Computed values

## Mg2Ni3Ga [P63/mmc]
DFT (r2SCAN) results
energy above the ground-state hull: 0.0 meV atom⁻¹
cohesive energy: 3.69 eV atom⁻¹
density of states at the Fermi energy: 0.45 per eV per atom
bare Sommerfeld coefficient: 6.42 mJ/(mol K²)
crystal density: 6.04 g cm⁻³